Simulation summary

When Li3NiH3 in P4/mmm is calculated with r²SCAN (remark: the magnetic order is undecided), the total spin moment per formula unit is 0.00 μB.
We ran HSE06 on Ga<sub>3</sub>Ce<sub>3</sub>Ge<sub>2</sub>O<sub>10</sub>S<sub>3</sub> in P-62c and found that its total spin moment per formula unit is 3.00 μB.
We ran r²SCAN on MoTaBC in Cmcm and found that its total spin moment per formula unit is 0.00 μB.
When CaRbN in P4/nmm is calculated with r2SCAN+rVV10, the total spin moment per formula unit is 0.00 μB.